Calculations on Ru$_3$AlSi$_2$ (space group P4/mmm) with DFT-r2SCAN yield an average QTAIM charge of Ru of -1.26 e, an average QTAIM charge of Al of 2.10 e and an average QTAIM charge of Si of 0.84 e.
Calculations on CsBS2 (space group R-3c) with r²SCAN+rVV10 yield a distance to the convex hull of 0.0 meV/atom, a cohesive energy per atom of 4.35 eV/atom and a mass density of 2.90 g cm⁻³.